DFT results

Crystal & Space group & Functional & Hyperbolic bandwidth [eV] & C* & L* value & a* & Color coordinate b* & Lowest principal plasma energy [eV] \\
\hline
C2 Cr1 Sc1 & Pmmn, orthorhombic & DFT-r2SCAN & 0.00 & 8 & 70 & 7 & -3.1 & 1.91 \\